First-principles data

Crystal, Space group, Theory, Result
CaAgAl4, Cmcm, DFT (r2SCAN), shear elastic modulus 46.1 GPa; Young's modulus E 114 GPa; Poisson ratio (ν) 0.24; density 3.66 g/cm³; K 71.5 GPa; universal anisotropy index A^U 0.25
AlGeAs, No. 160, DFT (r2SCAN), shear elastic modulus 47 GPa; Young's modulus E 116 GPa